AlInP$_{2}$ (112) [P$\bar{4}$m2] [zincblende (110)]/MgAl$_{2}$O$_{4}$ (110) [Fd$\bar{3}$m] interface; r2SCAN+rVV10 with HSE06 band edges; ΔE$_{v}$ (film relative to the substrate): 3.30 eV; ΔE$_{c}$ (film relative to the substrate): -1.78 eV
ZnS (100) [F$\bar{4}$3m]/Cu$_{3}$TaS$_{4}$ (100) [P$\bar{4}$3m] interface, fit 2; r2SCAN+rVV10 with HSE06 band edges; ΔE$_{v}$ (film relative to the substrate): 0.331 eV; ΔE$_{c}$ (film relative to the substrate): 0.887 eV